Q: What does DFT-PBEsol give for a (100)-oriented orthorhombic LuPd2Si surface in Pnma (3.6 Å film)?
A: The E_vac − EF is 4.18 eV.

Q: What does DFT-r2SCAN give for a (100)-oriented tetragonal Nb5MoSn2 surface in P-4m2 (terminated by Nb2Sn over Nb)?
A: The E_vac − EF is 4.10 eV.

Q: What does DFT-r2SCAN give for a (100)-oriented cubic TaRuRhZn surface in F-43m (terminated by half a plane of RuRh over TaZn)?
A: The E_vac − EF is 3.77 eV.

Q: What does r2SCAN+rVV10 give for a (0001)-oriented hexagonal Zr5Sb3S surface in P63/mcm?
A: The E_vac − EF is 3.44 eV.

Q: What does DFT-r2SCAN give for a (10-11)-oriented hexagonal Sc3Hf2TaB12 surface in P6/mmm?
A: The E_vac − EF is 3.75 eV.

Task: estimate the DFT-r2SCAN result for the (001) surface of Sr3Tl5 in Cmcm (ending in Tl over 2 Sr).
Answer: E_vac − EF 3.23 eV

Task: estimate the DFT-r2SCAN result for a (111)-oriented G-phase Nb6Co16Si7 surface (terminated by Co over 3 Co).
Answer: E_vac − EF 4.41 eV

Task: estimate the DFT-r2SCAN result for a (100)-oriented monoclinic Y2RhSn surface in P21/m (17.4 Å film).
Answer: E_vac − EF 3.82 eV

Q: What does DFT-HSE06 give for a (001)-oriented slab of La3Ni3Ge2 (about 8 Å thick (on the ordered crystal's own axes), with Sc for the outermost La)?
A: The E_vac − EF is 4.18 eV.

Task: estimate the DFT-HSE06 result for a sheet of NbCr2Se6 in C2/m (1 layer) (remark: doubtful).
Answer: E_vac − EF 6.07 eV

Task: estimate the DFT (LDA) result for a (11-20)-oriented rhombohedral Ag2GaAl4 surface in R-3m (4.5 Å film).
Answer: E_vac − EF 4.44 eV

Q: What does r2SCAN+D3(BJ)-ATM+SOC give for a (001)-oriented orthorhombic Ir5Rh4 surface in Immm (5.7 Å film)?
A: The E_vac − EF is 5.28 eV.

Q: What does DFT-r2SCAN give for a (201)-oriented monoclinic NbW4 surface in C2/m?
A: The E_vac − EF is 4.05 eV.

Task: estimate the DFT-r2SCAN result for a (101)-oriented tetragonal MgNbPd6 surface in P4/mmm (terminated by 2 Pd over NbPd).
Answer: E_vac − EF 4.34 eV

Q: What does DFT-r2SCAN give for a (0001)-oriented hexagonal Lu3Al surface in P63/mmc?
A: The E_vac − EF is 3.70 eV.

Task: estimate the DFT-r2SCAN result for a (110)-oriented tetragonal Cu4Au3Al surface in P4/mmm.
Answer: E_vac − EF 4.63 eV